Computed values

| Crystal | Space group | Functional | Result |
|---|---|---|---|
| NiRhIn2 | P4/mmm | r²SCAN | avg. Bader charge (Ni) -0.31 e; avg. Bader charge (Rh) -0.75 e; avg. Bader charge (In) 0.53 e |
| Na5H29I2O24 | P-1, triclinic | r2SCAN+rVV10 | avg. Bader charge (Na) 0.90 e; avg. Bader charge (H) 0.62 e; avg. Bader charge (I) 3.55 e; avg. Bader charge (O) -1.23 e |